DFT results

## rhombohedral YFe$_{3}$ (R$\bar{3}$m, #166)
DFT-LDA results
remark: doubtful: the result may owe much to the strain of another method's geometry
net moment: 5.83 μB/formula unit

## hexagonal YbAuIn (P$\bar{6}$2m, #189)
r2SCAN meta-GGA results
total magnetic moment per formula unit: 0.00 μB